First-principles data

Crystal & Space group & System & measured & Method & Remark & Result \\
\hline
SnSe$_{2}$ & R$\bar{3}$m & - & SnSe2 (CdI2 type, P-3m1): smallest direct gap = 1.97 eV (single crystal, 77 K, allowed direct transitions, optical absorption edge) & TPSS & - & computed smallest direct gap 0.641 eV \\
K3Ag(SCN)4 & P21/c & - & - & r²SCAN & - & field gradient Vzz (Ag) 1.72 ×10²¹ V/m²; field gradient's asymmetry (Ag) 0.95 \\
Tl2CuBr3Cl & Immm & - & - & HSE06 & - & sizes of the largest moments within atomic spheres (Cu) 0.59 μB \\
Hf$_{5}$S$_{8}$ & C2/m & - & - & r²SCAN & - & electrons per atom (filled shells, Hf 5d) 2.8; electrons per atom (filled shells, S 3p) 4.6; band centre from the Fermi level (filled shells, S 3p) -4.65 eV \\
Li2Sn3GeTe6 & C2/m & - & - & r²SCAN & - & lattice constant a 18.75 Å; lattice constant b 4.278 Å; lattice constant c 8.647 Å; density 5.950 g/cm³; mean distance to the nearest neighbour 2.982 Å; β of the conventional cell 103.5 ° \\
LaY2NpO8 & P2/m & - & - & r²SCAN & - & hole mass (along c) 0.56 m_e; hole mass (normal to the bc plane) 8.9 m_e; hole mass (along b) 10 m_e \\
Ba$_{4}$SrCa$_{2}$ & R$\bar{3}$m & - & - & r²SCAN & - & elastic constant (C11) 23.2 GPa; elastic constant (C12) 5.5 GPa; elastic constant (C13) 3.1 GPa; elastic constant (C33) 27.5 GPa; elastic constant (C44) 6.1 GPa; elastic constant (C14) 3.9 GPa \\
Fe2Pt5Zn & I4/mmm & spins alternating (110) planes & - & PBEsol & - & net moment 0.0 μB/atom \\
HgZn$_{2}$S$_{2}$Te & P3m1 & point defect $\mathrm{S_{Hg}}^{×}$, cell size N$_{atoms}$ = 24 & - & PBEsol & doubtful: the moment doesn't fit the electron count, so bands are partly filled on this k-mesh & net spin moment of the cell 0.667 μB; largest spin moment on one atom 0.167 μB \\
CrGeOS & R3m & - & - & r2SCAN+rVV10 & - & field gradient Vzz (S) -5.32 ×10²¹ V/m²; field gradient's asymmetry (S) 0.16; quadrupole coupling size (S) 8.93 MHz; highest NQR line (S) 4.49 MHz \\
Y$_{2}$MgRh$_{4}$Sn$_{3}$ & P$\bar{4}$m2 & - & - & r²SCAN & - & interband ε2 (3 eV) 9.6; interband ε2 (5 eV) 6.5 \\
Mo$_{4}$Rh$_{8}$Co$_{3}$Ni & Cm & (010) biaxial strain, ε = +2% & - & optB88-vdW & - & net moment 0.1 μB/atom \\
NdNi2B2C & I4/mmm & - & - & r²SCAN & - & absorption of a small sphere in water (400 to 700 nm) 16 μm²/μm³; absorption of a small sphere in water (700 to 1350 nm) 8.2 μm²/μm³ \\
amorphous Mg-doped ZnO (24 cation % Mg) & - & - & - & r2SCAN+rVV10 & a learned potential made the glass & density 4.883 g/cm³; Young's modulus 92.514 GPa; mean coordination of the cations 4.107; mean bond length 1.983 Å; formation energy -1.825 eV/atom \\
Ni$_{2}$PdO$_{4}$ & Cmmm & - & - & r2SCAN+U & - & bulk over shear modulus 1.96; longitudinal sound speed 6.14 km/s; transverse sound speed 3.38 km/s; mean sound speed 3.77 km/s; Debye temperature 510 K; minimum lattice thermal conductivity 1.5 W/(m K) \\
Na3AmF8 & I4/mmm & - & - & r²SCAN & - & volume 13 Å³/atom \\
Cr$_{5}$B$_{6}$ & Cmmm & - & - & r²SCAN & - & net moment 0.0 μB/atom \\
Sc$_{4}$Pd$_{3}$Ge & R$\bar{3}$m & - & - & r²SCAN & - & electrons per atom (filled shells, Ge 4p) 3.4; band centre from the Fermi level (filled shells, Ge 4p) -2.99 eV \\
Ag$_{2}$CdGeSe$_{3}$S(0 0 1) surface & Cm & - & - & HSE06, as a correction to r2SCAN+rVV10 & - & surface ionisation energy by HSE06 5.42 eV; surface electron affinity by HSE06 at the most stable face 4.30 eV \\
Lu$_{2}$ZrS$_{5}$ & Pnma & - & - & r2SCAN+rVV10 & - & density 6.41 g/cm³; energy above competing phases 19 meV/atom; cohesive energy 5.93 eV/atom \\
OsBr3Cl & Cc & - & - & r2SCAN+rVV10 & - & nearest neighbours (Os–Cl) 2.24 Å; nearest neighbours (Os–Br) 2.43 Å \\
Y$_{3}$CuGeS$_{7}$ & P6$_{3}$ & - & - & r²SCAN & - & rms displacement along one axis at 298 K (Y) 0.091 Å; rms displacement along one axis at 298 K (Cu) 0.110 Å; rms displacement along one axis at 298 K (Ge) 0.082 Å; rms displacement along one axis at 298 K (S) 0.089 Å \\
delafossite YCuO2 & R-3m & - & - & r²SCAN & - & electron Frohlich coupling 1.63; electron polaron binding 92 meV; electron polaron mass 0.96 m_e; mean longitudinal polar phonon 55 meV \\
Ba$_{2}$IrCu & R3m & P = 0.5 GPa & - & SOGGA11 & - & volume 38 Å³/atom \\
monoclinic TiCs$_2$I$_4$Cl$_2$ & C2/m & - & - & HSE06 & - & computed band gap 2.0 eV \\
Zr$_{2}$NiAs$_{4}$ & P$\bar{4}$m2 & - & - & HSE06 & - & density of states within about 0.2 eV of the Fermi level 0.266 states/eV per atom; shear modulus (Hill average) 65.98 GPa; Young's modulus (Hill average) 170.1 GPa; elastic constant C11 214.5 GPa; elastic constant C12 88.12 GPa; elastic constant C13 106.5 GPa \\
RuIr$_{2}$Te$_{6}$ & C2/m & - & - & HSE06 & - & computed band gap with spin-orbit coupling 0.00 eV \\
Heusler Ru2TiSn & Fm-3m & at 600 K & - & r²SCAN & - & lattice thermal conductivity 10 W/(m K); isotopically pure lattice thermal conductivity 11 W/(m K); lattice thermal conductivity in 100 nm grains 7.9 W/(m K); lattice thermal diffusivity 3.8 mm²/s; isochoric heat capacity 2.66 MJ/(m³ K); heat capacity weighted anharmonic linewidth percent of frequency 0.63 \\
Hf3Al3C5 & P63/mmc & - & - & r²SCAN & - & permittivity at 633 nm (ε1) 0.50; permittivity at 633 nm (ε2) 14 \\
CuNiMnSe3 & P21/m & - & - & r2SCAN+rVV10 & - & states at the Fermi level per eV per atom of its element (Cu 3d) 0.29; states at the Fermi level per eV per atom of its element (Ni 3d) 0.63; states at the Fermi level per eV per atom of its element (Mn 3d) 0.26; states at the Fermi level per eV per atom of its element (Se 4p) 0.46 \\
4H-structured SiC (10$\bar{1}$0)–Ag (111) interface & - & - & Ag on SiC: work of adhesion = 0.35 J/m² (1373 K, liquid metal) & r2SCAN+rVV10 & this method failed its lab check & work of separation 2.05 J/m²; work of adhesion (at most twice the metal's surface energy) 2.05 J/m²; contact angle 49 degrees \\
ZnMnGa$_{4}$S$_{8}$ & C2 & - & - & r²SCAN & - & computed least direct gap 2.57 eV \\